{"compound": "Cs2GeBrI5", "space_group": "#107", "method": "DFT-LDA", "unit cell volume [Å³]": 659.8, "number of atoms in the cell": 18, "volume per atom [Å³]": 36.66}
{"compound": "ZnCuSi", "space_group": "#189", "method": "SevenNet-0 (machine-learned potential)", "cell volume V [Å³]": 130.3, "number of formula units Z": 3}
{"compound": "V7S13", "space_group": "P1", "method": "r2SCAN meta-GGA", "cell volume [Å³]": 723.6, "number of formula units Z": 2}
{"compound": "AgPt5", "space_group": "P4/mmm", "method": "r2SCAN meta-GGA", "conventional cell volume (Z = 1) [Å³]": 93.47}